- ClI3Li4 (Pm-3m): GGA-PBE bulk modulus 21 GPa
- Cl6PoRb2 (P42/m): r2SCAN+rVV10 mass density 3.05 g/cm^3, decomposition energy (negative if stable) 51 meV/atom, cohesion energy 2.92 eV per atom